Simulation summary

DFT-r2SCAN run on SrPd4Si12 in Im-3 finished: real part ε1 of the complex permittivity for 633 nm light = 0.39, ε2 at 633 nm = 21
DFT-r2SCAN run on Zr4InPN2 in P-6m2 finished: real part ε1 of the complex permittivity for 633 nm light = 1.7, ε2 at 633 nm = 21